Task: estimate the DFT (r2SCAN) result for LiAcO(TeO3) in P21/m, monoclinic.
Answer: 6d orbital population per Ac atom (occupied states) 1.1, DOS-weighted average of E − E_VBM over occupied Ac 6d states -2.76 eV, 5f orbital population per Ac atom (occupied states) 0.4, DOS-weighted average of E − E_VBM over occupied Ac 5f states -2.42 eV, 5s orbital population per Te atom (occupied states) 1.3 and DOS-weighted average of E − E_VBM over occupied Te 5s states -8.35 eV

Q: What does r2SCAN + SOC give for valence-band holes in NaCl-type thulium monobismuthide (remark: The undoped crystal's own electrons and holes change the coefficient by 10 μV/K or more up to 10²¹ per cm³ at 300 K, up to 10²¹ at 600 K and up to 10²¹ at 900 K, and the second set's often at heavier doping and lower temperature too. Those values, of which some even have their sign reversed, hang on the overlap, and on giving electrons and holes the same relaxation time. r2SCAN can close a real gap. In the DFT code and without spin-orbit coupling, HSE06 gives these bands no gap)?
A: The Seebeck coefficient S at T = 600 K and doping concentration 1e+18 cm⁻³ is -12 uV/K, the Seebeck coefficient S at T = 600 K and doping concentration 1e+19 cm⁻³ is -12 uV/K, the Seebeck coefficient S at T = 600 K and doping concentration 1e+20 cm⁻³ is -12 uV/K and the Seebeck coefficient S at T = 600 K and doping concentration 1e+21 cm⁻³ is -2 uV/K.

Task: estimate the DFT (r2SCAN) result for Sm2CoGa8 in P4/mmm, tetragonal.
Answer: 5d-projected local density of states at the Fermi level per eV per samarium atom 0.39, 3d-projected local density of states at the Fermi level per eV per cobalt atom 0.72, 4s-projected local density of states at the Fermi level per eV per gallium atom 0.072 and 4p-projected local density of states at the Fermi level per eV per gallium atom 0.21

Q: What does DFT (r2SCAN) give for Sc5NiZn4 in P4/mmm?
A: The electronic DOS at the Fermi energy is 0.71 per eV per atom.

Q: What does DFT (r2SCAN) give for RbKZnSn in P21/m, monoclinic?
A: The 5s orbital population per Sn atom (occupied states) is 1.7, the DOS-weighted average of E − E_VBM over occupied Sn 5s states is -6.51 eV, the 5p orbital population per Sn atom (occupied states) is 4.0 and the DOS-weighted average of E − E_VBM over occupied Sn 5p states is -1.14 eV.

Q: What does r2SCAN + SOC give for CB electrons in Ca2Pd3Ge in R-3m, rhombohedral (remark: The undoped crystal's own electrons and holes change the coefficient by 10 μV/K or more up to 10²¹ per cm³ at 300 K, up to 10²¹ at 600 K and up to 10²¹ at 900 K, and the second set's often at heavier doping and lower temperature too. Those values hang on the overlap, and on giving electrons and holes the same relaxation time)?
A: The highest power factor normalised by the relaxation time at 300 K is 2.4 ×10¹⁰ W/(m K² s), the highest power factor normalised by the relaxation time at 600 K is 8.1 ×10¹⁰ W/(m K² s) and the highest power factor normalised by the relaxation time at 900 K is 13 ×10¹⁰ W/(m K² s).

Q: What does DFT (r2SCAN) give for T′-Nd2CuO4 in I4/mmm (at 300 K)?
A: The frequency ω at which the normalized cumulative κ_L reaches 50% is 86 cm-1 and the frequency ω at which the normalized cumulative κ_L reaches 90% is 405 cm-1.

Task: estimate the MACE-MPA-0 (machine-learned potential) result for ordered Cd0.625Mg0.375Se0.5Te0.5 in R3m, rhombohedral.
Answer: bulk modulus 38 GPa

Task: estimate the r2SCAN+rVV10 and r2SCAN result for B2S2O9 in C2, monoclinic (remark: signs depend on the cell's orientation).
Answer: piezoelectric charge coefficient d14 2.5 pC/N, piezoelectric charge coefficient d16 -1.1 pC/N, piezoelectric charge coefficient d21 -0.2 pC/N, piezoelectric charge coefficient d22 -1.3 pC/N, piezoelectric charge coefficient d23 -1.6 pC/N and piezoelectric charge coefficient d25 -0.9 pC/N

Q: What does a learned potential give for amorphous Ge24As5Te35.5S35.5?
A: The mass density is 4.069 g/cm^3, the atom density is 31.474 atoms/nm³ and the average coordination is 2.594.

Task: estimate the DFT (r2SCAN) result for SrRuO4F in C2/m, monoclinic.
Answer: distance to the convex hull 147 meV atom⁻¹, cohesive energy 4.74 eV atom⁻¹ and ρ 3.72 g/cm^3

Task: estimate the OFR2 result for a neutral In-on-Sb antisite (site 4 of 4) in In5AlAs2Sb4 in Pmm2 (24-atom cell, from the pure elements) (remark: doubtful: it includes the strain energy of another functional's geometry).
Answer: defect formation enthalpy ΔH_f -0.02 eV

Task: estimate the r2SCAN with HSE06 band edges result for Ce on In's site in InGaN2 in I-42d (in equilibrium with the phases into which the crystal would decompose) (remark: further charges may be stable).
Answer: formation energy (charge +1, Fermi level at VBM) -0.37 eV and formation energy (charge 0, Fermi level at VBM) 0.92 eV

Task: estimate the DFT (r2SCAN) result for HfOsSi in P-62m, hexagonal.
Answer: electronic DOS at the Fermi energy 0.40 per eV per atom

Q: What does r2SCAN with HSE06 band edges give for O vacancy in SrSiO3 in P-1 (site 2i at 0.43 0.37 0.4, in the growth that favours it most) (remark: further charges may be stable)?
A: The formation energy (charge +2, Fermi level at VBM) is -4.71 eV, the formation energy (charge +1, Fermi level at VBM) is -1.46 eV and the formation energy (charge 0, Fermi level at VBM) is 1.26 eV.

Q: What does HISS give for Pd4Au3Sn2(010) in C2/m, monoclinic (8.3 Å slab)?
A: The calculated band gap is 0.00 eV.

Task: estimate the hybrid DFT (HSE06) result for ordered Al0.25In0.75S in C2/m, monoclinic (Cm site ordering, fraction of unlike pairs = 0%).
Answer: calculated band gap 2.07 eV

Task: estimate the DFT (r2SCAN) result for Ca2LaNi4Ga2 in C2/m.
Answer: unscreened intraband plasma energy 3.56 eV, lowest unscreened intraband plasma energy over electric-field directions 2.61 eV, lowest plasmon frequency 12.13 eV, −ε_1/ε_2 at 633 nm 0.25, opaque-surface solar absorptance α_sol 40 % and luminous transmittance T_lum for a 10 nm thin film 29 %

Q: What does DFT (r2SCAN) give for KGdMo2O8 in P-1 (remark: without LO-TO splitting)?
A: The highest phonon wavenumber at q = 0 (without LO–TO splitting) is 974 cm-1.

Task: estimate the hybrid DFT (HSE06) result for Pb2TiO6 in P42/mnm, tetragonal (temperature: 300).
Answer: lattice thermal conductivity (LTC) along the highest-LTC direction, HSE06-BTE, 300 K 6.26 W m⁻¹ K⁻¹, directionally averaged lattice thermal conductivity κ_L of the isotopically pure crystal at 300 K from the HSE06 phonon BTE 6.25 W m⁻¹ K⁻¹, relative contribution of four-phonon processes to the scattering of heat-carrying modes at 300 K, from the Boltzmann transport equation with HSE06 7.5 %, mean free path above which phonons carry half of the heat at 300 K (Boltzmann transport, HSE06) 20.0 nm, κ_ph(300 K) along a from HSE06 Boltzmann transport calculations 6.21 W m⁻¹ K⁻¹ and κ_L along b at 300 K (BTE, HSE06) 6.21 W m⁻¹ K⁻¹

Task: estimate the SevenNet-l3i5 (machine-learned potential) result for YNiAuZn in R3m, rhombohedral ((0001) plane strained biaxially by +2.25%, remaining dimensions unchanged).
Answer: E_strained − E_unstrained 13.22 meV atom⁻¹ and average in-plane stress (tensile positive) 4.769 GPa

Task: estimate the r2SCAN+rVV10 result for B3 beryllium monosulfide.
Answer: atomic volume 14.4 Å³/atom

Q: What does PET-OMat-S (machine-learned potential) give for Ti2WGe2 in P4/mbm?
A: The lowest zone-centre optic mode frequency (negative when imaginary) is 86.48 cm-1.

Task: estimate the r2SCAN+rVV10 shifted to the HSE06 gap result for HgAsP in R3m, rhombohedral.
Answer: calculated onset energy in excess of the band gap E_g 0.70 eV, direct absorption edge (α = 10 μm⁻¹) 1.75 eV, optical absorption coefficient for vertical transitions at a wavelength of 589 nm 38 per μm and photovoltaic efficiency limit of a 0.5 μm film from direct optical transitions 13.7 %